compound & space group & method & result \\
\hline
Li3Zn4NbS8 & P2 & DFT-r2SCAN & volume of the conventional unit cell 327.7 Å³; number of atoms in the cell 16; volume per atom 20.48 Å³ \\
VN₂ & I4/mcm & DFT-r2SCAN & volume of the conventional unit cell 91.08 Å³; number of formula units Z 4; volume per atom 7.590 Å³ \\
In₂Ga₅N₇ & I4̄m2 & SevenNet-0+D3(BJ) (machine-learned potential) & volume of the conventional unit cell 353.2 Å³; number of atoms in the cell 28 \\
Zn₆S₂Te₃Se & P1 & DFT-r2SCAN & volume of the conventional unit cell (Z = 1) 291.7 Å³ \\
Hf₂GaB & R3m & DFT-PBEsol & volume of the conventional unit cell (hexagonal axes, Z = 3) 205.1 Å³ \\
MgCd₃STe₃ & P3m1 & DFT-PBEsol & volume of the conventional unit cell 249.6 Å³; number of atoms in the cell 8 \\
MgZnSe₂ & I4̄2d & DFT-HSE06 & volume of the conventional unit cell 396.0 Å³; number of formula units Z 4 \\
NiSi & Pmmn & PET-OMAD-S (machine-learned potential) & volume of the conventional unit cell (Z = 2) 45.23 Å³ \\
Ni₂GeP & Pbcm & DFT-r2SCAN & volume of the conventional unit cell (Z = 4) 207.4 Å³ \\
CsRh₃S₄ & P6/mmm & r2SCAN+rVV10 & volume of the conventional unit cell (8 atoms) 194.6 Å³ \\
InS & P6₃/mmc & r2SCAN+rVV10 & volume of the conventional unit cell (Z = 4) 210.1 Å³; volume per atom 26.26 Å³ \\
Fe₃Ge₂ & R3̄m & MACE-MPA-0 (machine-learned potential) & volume of the conventional unit cell (hexagonal axes, 30 atoms) 406.9 Å³ \\